When AlCaIn (space group No. 62) is calculated with r2SCAN, the volume per atom is 24.7 Å3/atom.

We ran r2SCAN on Li3In17N18 (space group Pm) and found that its energy above the lowest-energy combination of other phases is 20 meV/atom.